DFT results

formula, functional, remark, electron barrier [eV], hole barrier [eV]
Ti2AlC/InGaP2(001) metal-semiconductor junction, r²SCAN with HSE06 band edges, this method failed a lab check: a barrier's change between two contacts on one III–V crystal; this method failed a lab check: a barrier's change between two nitrides or other such compounds on Si or Ge, 0.50, 1.23
"Ni3Sn4(100) (C2/m)/AlInN2(010) (Pmc2_1) [wurtzite (10-10)] contact, fit 2", r²SCAN+rVV10 with HSE06 band edges, this method failed a lab check: a barrier's change between two metals on one substrate, 0.964, 1.55